{"compound": "Ba4BiPBr2", "space_group": "P2/m", "method": "r2SCAN+rVV10", "electron band mass [m₀]": 0.46}